| compound | symmetry | case | measured | theory | remark | result |
|---|---|---|---|---|---|---|
| Ca3GaNa3P4 | P6_3mc | - | - | r²SCAN | - | me* 0.40 m0 |
| HSe2V | R3m | - | - | HSE | - | theoretical minimum direct energy gap 2.37 eV; bandgap calculated with spin–orbit coupling (SOC) 1.39 eV |
| RhY | Cmcm | - | - | r2SCAN+rVV10 | - | crystal density 7.66 g/cm3; formation energy with respect to competing phases 78 meV/atom; cohesive energy 5.87 eV atom⁻¹; density of states at the Fermi level 0.18 per eV per atom |
| NY3Zn(110) slab | Pm-3m | top layer a half-occupied layer of Y, then YZnN | - | r²SCAN | - | directionally averaged tensile surface stress 1.9 N/m |
| Rb2WO2F4 | C2/m | - | - | r²SCAN | - | E_hull 134 meV/atom; cohesive energy 4.83 eV atom⁻¹; crystal density 5.11 g/cm3; formation energy E_f calculated with spin–orbit coupling (SOC) -2.751 eV atom⁻¹ |
| diamond-cubic silicon | - | diffusion of the Al_Si-V_Si complex, 1- charge state | - | RPA+ on HSE06's orbitals | In r2SCAN, at the lowest form, the triplet lies only +0.06 eV from the closed shell before it relaxes, and it has a path only in the smaller cell; HSE06's own value at that k-point differs by 0.32 eV from that with the cell's usual sampling, so the defect's levels disperse or its state differs; The program warned of gap_may_close; this method missed its lab check | migration barrier in all three dimensions 1.68 eV |
| CuLaRhZn | R3m | - | - | r²SCAN | - | CIELAB lightness L* 80; a* 1; b* 2; CIE 1976 a,b chroma 2 |
| Al4Ca2PdPt3 | P-4m2 | - | - | r²SCAN | - | interband contribution to ε2 at 3 eV 5.7; interband contribution to ε2 at 5 eV 5.6 |
| Ba3BiSn8 | P3m1 | - | - | r²SCAN | - | unscreened Drude ħω_p 2.04 eV; smallest principal value of unscreened ħω_p 1.87 eV; lowest bulk plasmon energy 11.42 eV; −ε′/ε″ (633 nm) 0.37; solar absorptance at zero transmittance 33 %; luminous transmittance of a 10 nm thick film 19 % |
| AgCu3Se2 | C2/m | - | - | r²SCAN | - | solar absorptance at zero transmittance 60 %; luminous transmittance of a 10 nm thick film 33 %; width of the photon-energy range with hyperbolic dispersion 0.00 eV; average imaginary part of the interband relative permittivity (800–2500 nm) 6.8 |
| Hf3TcRu2 | P4/mmm | - | - | r²SCAN | - | EFG Vzz (Tc) 3.35 ×10²¹ V/m²; ηQ(Tc) 0.00; absolute value of eQV_zz/h at the technetium nucleus 10.4 MHz; maximum technetium nuclear quadrupole resonance (NQR) frequency 1.74 MHz; EFG Vzz (Ru) -1.97 ×10²¹ V/m²; ηQ(Ru) 0.00 |
| Sr2ZnS3 | Pnma | Sr on Zn's site, in the growth that favours it most | - | r2SCAN with HSE06 band edges | - | ΔHf (EF = E_VBM + Eg/2) 2.16 eV |
| Fe2RuSi | F-43m | - | - | r²SCAN | - | plasma frequency ωp 4.73 eV; RMS Fermi velocity 4.73 ×10⁵ m/s; ρλ 11.5 ×10⁻¹⁶ Ω m²; spin polarization P of the electric current 24 % |
| La2NiCu2 | C2/m | - | - | r²SCAN | - | resistivity × MFP, worst axis 29.2 ×10⁻¹⁶ Ω m² |
| bismuth telluride iodide | P3m1 | - | - | r²SCAN | - | ordinary refractive index 3.471; nc 2.709 |
| BaF8La2 | C2/m | - | - | r²SCAN | - | EFG Vzz (Ba) 6.62 ×10²¹ V/m²; ηQ(Ba) 0.21; absolute value of eQV_zz/h at the barium nucleus 37.8 MHz; maximum barium nuclear quadrupole resonance (NQR) frequency 19.0 MHz; EFG Vzz (La) 9.52 ×10²¹ V/m²; ηQ(La) 0.23 |
| Cl6GeK2 | I4/m | - | - | G0W0+BSE | - | lowest direct exciton binding energy 1.367 eV; refractive index at 589 nm including excitonic effects 1.756 |
| Fe2Zn | Cmcm | - | - | r²SCAN | - | interband contribution to ε2 at 3 eV 14; interband contribution to ε2 at 5 eV 5.9 |
| PaRbS3 | Pm-3m | Ho_Pa, optimal growth conditions for forming the defect | - | r2SCAN+rVV10 with HSE06 band edges | - | ΔEf(q = -2) with the Fermi energy at the VBM 2.32 eV |
| AlN3Sc2 | Pmmn | - | - | GGA-PBEsol | - | bulk modulus B 225 GPa |
| Cd5Se4S | P3m1 | - | - | r2SCAN+rVV10 | - | bulk modulus B 55 GPa |
| Ga3Ir4La2Ti | P-4m2 | - | - | r²SCAN | - | shear modulus G 38.4 GPa; Young's modulus (Y) 106 GPa; Poisson's ratio ν 0.38; crystal density 11.3 g/cm3; bulk modulus 141 GPa; universal anisotropy 0.33 |
| B2InRh5Zr2 | P4/mbm | - | - | r²SCAN | - | plasma frequency ωp 3.90 eV; RMS Fermi velocity 4.48 ×10⁵ m/s; ρλ 15.8 ×10⁻¹⁶ Ω m²; lowest plasma frequency ωp 1.86 eV; maximum plasma energy ħω_p 6.21 eV; electrical resistivity times electron mean free path (ρ·λ) for transport along the best axis 6.56 ×10⁻¹⁶ Ω m² |
| LaN4TaTh | I4mm | - | - | r2SCAN shifted to the HSE06 gap | - | long-wavelength refractive index 3.07; optical permittivity ε_opt 9.43; index of refraction n for 589 nm light 3.17; Δn(λ → ∞) 0.161; birefringence value (Δn) at λ = 589 nm 0.074; energy at which direct absorption first reaches 1 per micrometre 1.18 eV |
| Bi3CsRb | Fmmm | - | - | HSE | - | D(E) averaged from about 0.2 eV below to about 0.2 eV above EF 0.123 states/eV per atom |
| Mg4In2Ga | Immm | - | - | r²SCAN | - | volume per atom 22 Å³/atom |
| Pd3Sc2Zn2 | C2/m | - | - | r²SCAN | - | interband contribution to ε2 at 3 eV 8.2; interband contribution to ε2 at 5 eV 11 |
| SiC(110) (F-43m) covered by Sb(0001) (R-3m) | - | - | - | r2SCAN+rVV10 | this method failed a lab check: work of separation | work of separation 1.27 J/m^2 |
| GaNb6Pt | I4/mmm | - | - | r²SCAN | - | interband contribution to ε2 at 0.5 eV 111; interband contribution to ε2 at 0.75 eV 79; interband contribution to ε2 at 1 eV 54; interband contribution to ε2 at 1.25 eV 40; interband contribution to ε2 at 1.5 eV 35; interband contribution to ε2 at 2 eV 27 |
| titania | Pa-3 | using the GeO2 cell parameters | unstrained TiO2 (phase not stated): refractive index 2.58, size of the birefringence 0.287 (single crystal); unstrained TiO2 (rutile, P42/mnm): electronic permittivity 7.33 (low temperature) | r2SCAN+D3(BJ)-ATM | - | average electronic part of the relative permittivity 8.284; static refractive index n(0) averaged over directions 2.878; optical anisotropy Δn (ne − no) 0.000 |
| pekovite (B2O8Si2Sr) | - | electrons | - | r2SCAN with spin–orbit coupling | - | thermoelectric power at 300 K and a carrier density of 1e+18 cm⁻³ -410 μV K⁻¹; thermoelectric power at 300 K and a carrier density of 1e+19 cm⁻³ -219 μV K⁻¹; thermoelectric power at 300 K and a carrier density of 1e+20 cm⁻³ -71 μV K⁻¹ |
| Mo3N2 | R-3m | - | - | r²SCAN | - | unit-cell parameter a 2.850 Å; unit-cell edge length c 23.89 Å |